crystal & symmetry & theory & volume [Å³/atom] \\
\hline
Bi$_{2}$Pd$_{8}$Sb & #12 & r2SCAN & 18 \\
TiCa$_{4}$SiO$_{8}$ & #65 & PBEsol & 11 \\